## orthorhombic Hf₃Ru₄Ge [Pmmm]
r2SCAN results
distance to the convex hull: 51 meV atom⁻¹
energy of cohesion: 6.75 eV atom⁻¹
DOS(E_F): 0.09 per eV per atom
γ_bare: 1.68 mJ/(mol K²)
ρ: 13.12 g/cm3
E_form (SOC): -0.735 eV atom⁻¹

## orthorhombic TiCoSi [Pnma]
r2SCAN results
distance to the convex hull: 0.0 meV atom⁻¹
energy of cohesion: 5.46 eV atom⁻¹
DOS(E_F): 0.45 per eV per atom
γ_bare: 3.15 mJ/(mol K²)
ρ: 5.80 g/cm3

## AgZn7 [Fm-3m]
r2SCAN results
distance to the convex hull: 51 meV atom⁻¹
energy of cohesion: 1.62 eV atom⁻¹
DOS(E_F): 0.31 per eV per atom
γ_bare: 5.84 mJ/(mol K²)
ρ: 8.07 g/cm3

## tetragonal Y₈Si₅As [I4̄]
r2SCAN results
distance to the convex hull: 27 meV atom⁻¹
energy of cohesion: 5.16 eV atom⁻¹
DOS(E_F): 0.76 per eV per atom
γ_bare: 25.2 mJ/(mol K²)
ρ: 4.55 g/cm3

## rhombohedral Mg₉Si₅ [R3̄c]
r2SCAN results
distance to the convex hull: 91 meV atom⁻¹
energy of cohesion: 2.87 eV atom⁻¹
DOS(E_F): 0.04 per eV per atom
γ_bare: 1.4 mJ/(mol K²)
ρ: 2.21 g/cm3

## tetragonal CrFe₅Al₄ [P4/mmm]
r2SCAN results
distance to the convex hull: 144 meV atom⁻¹
energy of cohesion: 4.20 eV atom⁻¹
DOS(E_F): 0.48 per eV per atom
γ_bare: 11.4 mJ/(mol K²)
ρ: 5.95 g/cm3

## tetragonal Hf₄MnZn₃ [P4/mmm]
r2SCAN results
distance to the convex hull: 21 meV atom⁻¹
energy of cohesion: 4.34 eV atom⁻¹
DOS(E_F): 0.36 per eV per atom
γ_bare: 6.72 mJ/(mol K²)
ρ: 11.66 g/cm3
E_form (SOC): -0.210 eV atom⁻¹

## hexagonal FeCo₅Ge₃ [P6₃/mcm]
r2SCAN results
distance to the convex hull: 145 meV atom⁻¹
energy of cohesion: 4.43 eV atom⁻¹
DOS(E_F): 0.48 per eV per atom
γ_bare: 10.08 mJ/(mol K²)
ρ: 9.01 g/cm3

## orthorhombic TiPdGe [Pnma]
r2SCAN results
distance to the convex hull: 0.0 meV atom⁻¹
energy of cohesion: 4.96 eV atom⁻¹
DOS(E_F): 0.11 per eV per atom
γ_bare: 0.81 mJ/(mol K²)
ρ: 8.12 g/cm3

## tetragonal IrZn₃ [I4/mmm]
r2SCAN results
distance to the convex hull: 13 meV atom⁻¹
energy of cohesion: 3.15 eV atom⁻¹
DOS(E_F): 0.31 per eV per atom
γ_bare: 2.88 mJ/(mol K²)
ρ: 11.87 g/cm3
E_form (SOC): -0.251 eV atom⁻¹

## tetragonal Zn₅In [P4/mmm]
r2SCAN results
distance to the convex hull: 95 meV atom⁻¹
energy of cohesion: 1.53 eV atom⁻¹
DOS(E_F): 0.28 per eV per atom
γ_bare: 3.90 mJ/(mol K²)
ρ: 7.48 g/cm3

## Sr2AgIn3Al4 [P-4m2]
r2SCAN results
distance to the convex hull: 61 meV atom⁻¹
energy of cohesion: 3.11 eV atom⁻¹
DOS(E_F): 0.24 per eV per atom
γ_bare: 5.7 mJ/(mol K²)
ρ: 5.04 g/cm3

## cubic NbVMoRu [F4̄3m]
r2SCAN results
distance to the convex hull: 39 meV atom⁻¹
energy of cohesion: 6.02 eV atom⁻¹
DOS(E_F): 0.38 per eV per atom
γ_bare: 3.60 mJ/(mol K²)
ρ: 9.44 g/cm3

## monoclinic SrCeI₄ [C2/c]
r2SCAN results
distance to the convex hull: 0.0 meV atom⁻¹
energy of cohesion: 3.57 eV atom⁻¹
DOS(E_F): 0.70 per eV per atom
γ_bare: 9.90 mJ/(mol K²)
ρ: 5.07 g/cm3
E_form (SOC): -1.750 eV atom⁻¹

## cubic LaMgCuAu [F4̄3m]
r2SCAN results
distance to the convex hull: 122 meV atom⁻¹
energy of cohesion: 3.66 eV atom⁻¹
DOS(E_F): 0.89 per eV per atom
γ_bare: 8.36 mJ/(mol K²)
ρ: 8.07 g/cm3
E_form (SOC): -0.427 eV atom⁻¹

## orthorhombic LaCuGa₂ [Cmmm]
r2SCAN results
distance to the convex hull: 40 meV atom⁻¹
energy of cohesion: 3.95 eV atom⁻¹
DOS(E_F): 0.65 per eV per atom
γ_bare: 6.08 mJ/(mol K²)
ρ: 6.96 g/cm3

## hexagonal TiRhPd [P6₃/mmc]
r2SCAN results
distance to the convex hull: 79 meV atom⁻¹
energy of cohesion: 5.42 eV atom⁻¹
DOS(E_F): 0.87 per eV per atom
γ_bare: 6.12 mJ/(mol K²)
ρ: 9.69 g/cm3

## monoclinic SbP₂ [C2/m]
r2SCAN+rVV10 results
distance to the convex hull: 101 meV atom⁻¹
energy of cohesion: 3.20 eV atom⁻¹
DOS(E_F): 0.11 per eV per atom
γ_bare: 0.78 mJ/(mol K²)
ρ: 4.25 g/cm3
E_form (SOC): 0.104 eV atom⁻¹

## tetragonal WPd₃Pt₁₂ [P4/mmm]
r2SCAN results
distance to the convex hull: 26 meV atom⁻¹
energy of cohesion: 5.64 eV atom⁻¹
DOS(E_F): 1.27 per eV per atom
γ_bare: 48.0 mJ/(mol K²)
ρ: 19.44 g/cm3
E_form (SOC): -0.102 eV atom⁻¹

## Ba4AgGa [P4/mmm]
r2SCAN+rVV10 results
distance to the convex hull: 14 meV atom⁻¹
energy of cohesion: 2.76 eV atom⁻¹
DOS(E_F): 0.73 per eV per atom
γ_bare: 10.26 mJ/(mol K²)
ρ: 4.69 g/cm3

## tetragonal ScTiCu₄GaAl [P4/mmm]
r2SCAN results
distance to the convex hull: 11 meV atom⁻¹
energy of cohesion: 4.21 eV atom⁻¹
DOS(E_F): 0.25 per eV per atom
γ_bare: 4.72 mJ/(mol K²)
ρ: 6.64 g/cm3

## tetragonal LaCu₂SnSb [P4/nmm]
r2SCAN results
distance to the convex hull: 17 meV atom⁻¹
energy of cohesion: 4.10 eV atom⁻¹
DOS(E_F): 0.10 per eV per atom
γ_bare: 1.20 mJ/(mol K²)
ρ: 7.82 g/cm3
E_form (SOC): -0.595 eV atom⁻¹

## SrLaGa2 [Amm2]
r2SCAN results
distance to the convex hull: 50 meV atom⁻¹
energy of cohesion: 3.42 eV atom⁻¹
DOS(E_F): 0.77 per eV per atom
γ_bare: 7.24 mJ/(mol K²)
ρ: 5.16 g/cm3

## La2Ru2Sn2N [C2/m]
r2SCAN results
distance to the convex hull: 74 meV atom⁻¹
energy of cohesion: 5.24 eV atom⁻¹
DOS(E_F): 0.51 per eV per atom
γ_bare: 8.47 mJ/(mol K²)
ρ: 7.96 g/cm3
E_form (SOC): -0.706 eV atom⁻¹